Compound  Symmetry  Method  Result
LiIn2BiS2  I-4m2  PBEsol  stiffness matrix element C33 29.70 GPa; stiffness matrix element C44 17.92 GPa; ν (Hill average) 0.332; polycrystalline P-wave velocity 3.120 km/s; isotropic aggregate V<sub>S</sub> 1.563 km/s; Debye temperature from elastic wave velocities 174.8 K
trigonal ScPd<sub>2</sub>InGa<sub>2</sub>  P-3m1  PBEsol  stiffness matrix element C33 133.3 GPa; stiffness matrix element C44 23.57 GPa; ν (Hill average) 0.370; polycrystalline P-wave velocity 4.238 km/s; isotropic aggregate V<sub>S</sub> 1.927 km/s; Debye temperature from elastic wave velocities 252.3 K
tetragonal ordered Ta<sub>1.5</sub>Nb<sub>0.5</sub>Mo  P4/mmm  PBEsol  stiffness matrix element C33 328.1 GPa; stiffness matrix element C44 55.22 GPa; isotropically averaged Drude plasma energy 7.197 eV; bare in-plane plasma frequency ω<sub>p</sub>,ab 7.675 eV; free-carrier plasma energy in the c direction 6.129 eV; ρ<sub>0λ</sub> averaged over transport directions 6.140 10⁻¹⁶ Ω m²
orthorhombic BaZnF<sub>4</sub>  Cmc2<sub>1</sub>  r2SCAN+rVV10  stiffness matrix element C33 89.4 GPa; stiffness matrix element C44 20.3 GPa; stiffness matrix element C66 30.7 GPa
rock-salt LaS  -  HSE06+D3  stiffness matrix element C33 244 GPa; stiffness matrix element C44 22.3 GPa; stiffness matrix element C66 22.3 GPa
tetragonal Nb<sub>3</sub>Cu<sub>2</sub>Al  P4/mmm  PBEsol  stiffness matrix element C33 254.7 GPa; stiffness matrix element C44 116.2 GPa; isotropically averaged Drude plasma energy 5.274 eV; bare in-plane plasma frequency ω<sub>p</sub>,ab 6.231 eV; free-carrier plasma energy in the c direction 2.407 eV; ρ<sub>0λ</sub> averaged over transport directions 9.917 10⁻¹⁶ Ω m²
stibnite Sb2S3  Pnma  AM05  stiffness matrix element C33 43.6 GPa; stiffness matrix element C44 27.2 GPa; stiffness matrix element C66 4.7 GPa
trigonal Sc<sub>3</sub>Zn<sub>2</sub>Ge  P-3m1  HSE06  stiffness matrix element C33 175.4 GPa; stiffness matrix element C44 37.21 GPa; ν (Hill average) 0.265; polycrystalline P-wave velocity 5.376 km/s; isotropic aggregate V<sub>S</sub> 3.042 km/s; Debye temperature from elastic wave velocities 380.4 K
Sr2HgO3  I4/mmm  PBEsol  stiffness matrix element C33 180.0 GPa; stiffness matrix element C44 43.59 GPa; ν (Hill average) 0.291; polycrystalline P-wave velocity 4.683 km/s; isotropic aggregate V<sub>S</sub> 2.541 km/s; Debye temperature from elastic wave velocities 334.8 K
trigonal Ta<sub>3</sub>Si<sub>5</sub>C<sub>8</sub>  P3m1  PBEsol  stiffness matrix element C33 429.0 GPa; stiffness matrix element C44 54.00 GPa; ν (Hill average) 0.297
tetragonal Hf<sub>8</sub>Fe<sub>3</sub>Ni  P422  r2SCAN  stiffness matrix element C33 236.4 GPa; stiffness matrix element C44 35.86 GPa; ν (Hill average) 0.367; polycrystalline P-wave velocity 3.920 km/s; isotropic aggregate V<sub>S</sub> 1.795 km/s; Debye temperature from elastic wave velocities 229.9 K
Pd5Cu3  I4mm  r2SCAN  stiffness matrix element C33 205.9 GPa; stiffness matrix element C44 85.04 GPa; ν (Hill average) 0.358; polycrystalline P-wave velocity 4.775 km/s